Computed values

According to r²SCAN with spin–orbit coupling, hole-type charge carriers in copper hafnium sulfide Cu4HfS4 (I-42m, tetragonal) has a S at carrier concentration 1e+18 cm⁻³ and T = 900 K of 842 μV K⁻¹, a S at carrier concentration 1e+19 cm⁻³ and T = 900 K of 644 μV K⁻¹, a S at carrier concentration 1e+20 cm⁻³ and T = 900 K of 446 μV K⁻¹ and a S at carrier concentration 1e+21 cm⁻³ and T = 900 K of 252 μV K⁻¹.
At the r²SCAN+rVV10 level, the cesium sodium chloride Cs3Na2Cl5 (Immm, orthorhombic) shows a me* (DOS) of 0.45 m_0, an electron effective density of states (Nc) at 300 K of 7.5e+18 cm^-3, a ΔE to next CB of 0.47 eV, an effective mass of holes of 3.4 m_0, a DOS effective mass m*_DOS (holes) of 3.1 m_0 and an effective density of states in the valence band at 300 K of 1.4e+20 cm^-3.
When LaPt (Cmcm) is measured, the formation enthalpy is -199 kJ/mol (298 K, high temperature calorimetry). At the HSE06+D3 level, LaPt (Cmcm) shows a formation energy of -1.22 eV/atom.
According to r²SCAN with HSE06 band edges, neodymium replacing calcium (Nd_Ca) in calcium palladium oxide Ca2PdO4 (Pbam, orthorhombic) (remark: further charges may be stable) has a 300 K emission peak width (FWHM) for capture of a VBM hole by the 0 charge state of 0.49 eV.
According to HSE06 hybrid DFT, Al4Se3S2 (C2/m, monoclinic) (same cell size and shape as In4Se3S2) has a computed E_gap of 0.00 eV.
At the r2SCAN meta-GGA level, the iron scandium oxide Fe3ScO6 (Ia-3, cubic) shows a formation energy of -2.16 eV/atom.
At the r²SCAN+U level, the cesium lithium vanadium fluoride Cs2LiVF6 (C2/m, monoclinic) shows a Curie–Weiss θ of -0.60 K.
According to r²SCAN+SOC, Y3Au4Ga2 (C2/m) has a computed E_gap of 0.00 eV.
According to r²SCAN+rVV10, PbSe (111) covered by CsO (010) has a work of separation W_sep of 0.49 J/m^2, a shortest distance across the interface of 2.44 Å and an interfacial dipole of -0.75 eV.
At the r2SCAN meta-GGA level, double perovskite TaInBa2O6 shows a highest longitudinal-optic (LO) polar mode frequency of 707 1/cm.
According to r2SCAN meta-GGA, intermetallic Mg2CuGa6 (C2/m, monoclinic) has a Cu 3d PDOS at EF (states/eV/Cu atom) of 0.10, a Ga 4s PDOS at EF (states/eV/Ga atom) of 0.10 and a Ga 4p PDOS at EF (states/eV/Ga atom) of 0.31.
Experiment gives VO2 (P21/c) a formation enthalpy of -172 kcal/mol (298 K). At the r2SCAN meta-GGA level, paramontroseite VO2 shows a formation energy of -2.57 eV/atom.
According to r2SCAN meta-GGA, intermetallic Mg8Bi (I4/mmm, tetragonal) has a width of the hyperbolic region of 0.00 eV and a mean ε2 over 800–2500 nm (interband only, no Drude term) of 65.
At the r2SCAN meta-GGA level, the beryllium-hydrogen pair (Be_C–H_i) in cubic diamond (C) shows a (-1/0) acceptor level above the valence band of 0.45 eV.
Measurements on bulk FeTe2 (Pnnm) find a band gap of 0.92 eV (thermal gap). According to HSE06 hybrid DFT, pyrite-type FeTe2(001) surface (6.2-Å-thick slab) has a computed E_gap of 1.78 eV.
At the RPA@r²SCAN level, Ta2NbIr (Fm-3m) shows a formation energy of -0.43 eV/atom.